Simulation summary

tetragonal LaOsGe3 [I4mm, no. 107] by r2SCAN → critical temperature Tc (Coulomb pseudopotential μ* = 0.10) 0.55 K, critical temperature Tc (Coulomb pseudopotential μ* = 0.16) 0.00 K
hexagonal Mg2Zr3Pd3 [P6_3/mcm, no. 193], neutral missing Pd atom, 32-atom cell, from the pure elements by MACE-MPA-0 (machine-learned potential) → formation energy E_f 2.5 eV
amorphous SiO2, holes trapped by the film itself, mean over sites by HSE06 (remark: this method missed its lab check; a learned potential made the glass; HSE06 spreads holes too much in silica) → vertical level position in the gap measured from EV, charge change +2 to +1 4.52 eV, EC − Et, vertical transition +2 → +1 2.96 eV
scheelite-type calcium selenate by r2SCAN → average Ca vibrational frequency ωav 197 cm-1, average Se vibrational frequency ωav 342 cm-1, average O vibrational frequency ωav 461 cm-1
tetragonal Pd5PbSi [P4/mmm, no. 123] by r2SCAN → atomic volume 16 Å³ per atom
rhombohedral Ca3MoO6 [R-3, no. 148] by r2SCAN → dω/dP of the highest-frequency phonon 5.4 cm-1/GPa, Gruneisen parameter of the highest phonon mode 0.82, lowest Grüneisen parameter among modes from 50 cm-1 upward -0.4, bulk modulus (K) 117 GPa
tetragonal Cs2TlCl5 [I4mm, no. 107], -1.5% uniaxial strain along [110] by r2SCAN → calculated minimum direct band gap 2.749 eV
rhombohedral Al3GaGe4Se4 [R-3m, no. 166] by LDA → atomic volume 23 Å³ per atom